First-principles data

We ran r2SCAN with HSE06 band edges on a scandium interstitial (Sc$_{i}$) in Y$_3$ScO$_6$ (Cmc2$_1$) (in the growth that favours it most) (remark: further charges may be stable) and found that its energy of defect formation with the Fermi level at the gap centre is -1.21 eV.
When chromium on the hafnium site (CrHf) in Hf$_2$N$_2$Se (P6$_3$/mmc) (in the growth that favours it most) is calculated with r2SCAN with HSE06 band edges, the energy of defect formation with the Fermi level at the gap centre is 2.18 eV.
We ran r2SCAN+rVV10 with HSE06 band edges on a gallium-site vacancy (VGa) in wurtzite GaSb (P6$_3$mc) (in the growth that favours it most) and found that its energy of defect formation with the Fermi level at the gap centre is 1.47 eV.
We ran r2SCAN+rVV10 with HSE06 band edges on an arsenic-site vacancy (VAs) in anorpiment (As$_2$S$_3$) (site 2i at 0.06 0.14 0.33, in the growth that favours it most) and found that its energy of defect formation with the Fermi level at the gap centre is 0.97 eV.
When nitrogen on the sulfur site (NS) in ordered W$_{0.5}$Mo$_{0.5}$S$_2$ (Cmm2) (site 4e at 0 0.38 0.83, in the growth that favours it most) is calculated with r2SCAN+rVV10 with HSE06 band edges, the energy of defect formation with the Fermi level at the gap centre is 0.98 eV.
When a palladium-site vacancy (VPd) in Li$_2$PdO$_2$ (Immm) (in the growth that favours it most) is calculated with r2SCAN with HSE06 band edges (remark: further charges may be stable), the energy of defect formation with the Fermi level at the gap centre is 1.49 eV.
When selenium on the tellurium site (SeTe) in pyrite-type MgTe$_2$ (in the growth that favours it most) is calculated with r2SCAN+rVV10 with HSE06 band edges, the energy of defect formation with the Fermi level at the gap centre is 0.47 eV.
When praseodymium on the lanthanum site (PrLa) in SrLaGaO$_4$ (I4mm) (in the growth that favours it most) is calculated with r2SCAN with HSE06 band edges (remark: further charges may be stable), the energy of defect formation with the Fermi level at the gap centre is -0.07 eV.
We ran r2SCAN with HSE06 band edges on interstitial phosphorus (P$_{i}$) in zinc blende Ge$_{0.5}$Si$_{0.5}$ (in the growth that favours it most) and found that its energy of defect formation with the Fermi level at the gap centre is 3.91 eV.
When a silicon interstitial (Si$_{i}$) in HP-clinoenstatite MgSiO$_3$ (in the growth that favours it most) is calculated with r2SCAN with HSE06 band edges, the energy of defect formation with the Fermi level at the gap centre is 5.64 eV.
We ran r2SCAN+rVV10 with HSE06 band edges on F on Se's site in HgCd2Te2Se (Cmc21) (in the growth that favours it most) and found that its energy of defect formation with the Fermi level at the gap centre is 0.89 eV.
We ran r2SCAN with HSE06 band edges on interstitial fluorine (F$_{i}$) in B-Ta$_2$O$_5$ (in the growth that favours it most) and found that its energy of defect formation with the Fermi level at the gap centre is 2.70 eV.